First-principles data

At the r2SCAN+rVV10 level, amorphous Zn₀.₆₇Ge₀.₂₈Al₀.₀₅O₁.₃₁ (remark: a learned potential made the glass) shows a Cahill-Pohl minimum thermal conductivity at 300 K of 0.96 W/(m K), a Cahill-Pohl minimum thermal conductivity at high temperature of 1.1 W/(m K), a longitudinal speed of sound of 5.17 km/s and a transverse speed of sound of 2.63 km/s. At the r2SCAN+rVV10 level, amorphous Hf₀.₅₉La₀.₄₁O₁.₇₉ (remark: a learned potential made the glass) shows a Cahill-Pohl minimum thermal conductivity at 300 K of 0.79 W/(m K), a Cahill-Pohl minimum thermal conductivity at high temperature of 0.85 W/(m K), a longitudinal speed of sound of 4.43 km/s and a transverse speed of sound of 2.27 km/s. According to r2SCAN+rVV10, amorphous Si₀.₅₅Sr₀.₂₄Na₀.₂₁O₁.₄₅ (remark: a learned potential made the glass) has a Cahill-Pohl minimum thermal conductivity at 300 K of 0.89 W/(m K), a Cahill-Pohl minimum thermal conductivity at high temperature of 0.99 W/(m K), a longitudinal speed of sound of 4.99 km/s and a transverse speed of sound of 2.78 km/s. According to r2SCAN+rVV10, amorphous Se₀.₆₅Te₀.₂₂Ge₀.₁₃ (remark: a learned potential made the glass; its conductivities tend to be high) has a Cahill-Pohl minimum thermal conductivity at 300 K of 0.23 W/(m K), a Cahill-Pohl minimum thermal conductivity at high temperature of 0.23 W/(m K), a longitudinal speed of sound of 2.03 km/s and a transverse speed of sound of 1.08 km/s. According to r2SCAN+rVV10, amorphous Zr71Ti14Al9Hf6 oxide (remark: a learned potential made the glass) has a Cahill-Pohl minimum thermal conductivity at 300 K of 1.1 W/(m K), a Cahill-Pohl minimum thermal conductivity at high temperature of 1.3 W/(m K), a longitudinal speed of sound of 6.02 km/s and a transverse speed of sound of 3.15 km/s. According to r2SCAN+rVV10, amorphous Ti₀.₆₈Bi₀.₃₂O₁.₈₄ (remark: a learned potential made the glass) has a Cahill-Pohl minimum thermal conductivity at 300 K of 0.85 W/(m K), a Cahill-Pohl minimum thermal conductivity at high temperature of 0.93 W/(m K), a longitudinal speed of sound of 4.41 km/s and a transverse speed of sound of 2.41 km/s. According to r2SCAN+rVV10, amorphous Si₀.₆₄C₀.₂₆O₀.₁ (density 2.358 g/cm³) (remark: a learned potential made the glass) has a Cahill-Pohl minimum thermal conductivity at 300 K of 1.2 W/(m K), a Cahill-Pohl minimum thermal conductivity at high temperature of 1.6 W/(m K), a longitudinal speed of sound of 7.98 km/s and a transverse speed of sound of 4.96 km/s. According to r2SCAN+rVV10, amorphous Sb28Se52Te20 (remark: a learned potential made the glass; its conductivities tend to be high) has a Cahill-Pohl minimum thermal conductivity at 300 K of 0.26 W/(m K), a Cahill-Pohl minimum thermal conductivity at high temperature of 0.26 W/(m K), a longitudinal speed of sound of 2.24 km/s and a transverse speed of sound of 1.20 km/s. At the r2SCAN+rVV10 level, amorphous Se₀.₅₅Te₀.₂₂In₀.₁₆As₀.₀₇ (remark: a learned potential made the glass; its conductivities tend to be high) shows a Cahill-Pohl minimum thermal conductivity at 300 K of 0.27 W/(m K), a Cahill-Pohl minimum thermal conductivity at high temperature of 0.28 W/(m K), a longitudinal speed of sound of 2.34 km/s and a transverse speed of sound of 1.26 km/s. According to r2SCAN+rVV10, amorphous Ti92Hf8 oxide (remark: a learned potential made the glass) has a Cahill-Pohl minimum thermal conductivity at 300 K of 1.2 W/(m K), a Cahill-Pohl minimum thermal conductivity at high temperature of 1.4 W/(m K), a longitudinal speed of sound of 6.26 km/s and a transverse speed of sound of 3.19 km/s. According to r2SCAN+rVV10, amorphous Hf₀.₄₂Te₀.₅₈Ox (remark: a learned potential made the glass) has a Cahill-Pohl minimum thermal conductivity at 300 K of 0.63 W/(m K), a Cahill-Pohl minimum thermal conductivity at high temperature of 0.66 W/(m K), a longitudinal speed of sound of 3.44 km/s and a transverse speed of sound of 1.94 km/s. At the r2SCAN+rVV10 level, amorphous Se₀.₅₅Te₀.₂₆Ge₀.₁₉ (remark: a learned potential made the glass; its conductivities tend to be high) shows a Cahill-Pohl minimum thermal conductivity at 300 K of 0.24 W/(m K), a Cahill-Pohl minimum thermal conductivity at high temperature of 0.25 W/(m K), a longitudinal speed of sound of 2.14 km/s and a transverse speed of sound of 1.18 km/s.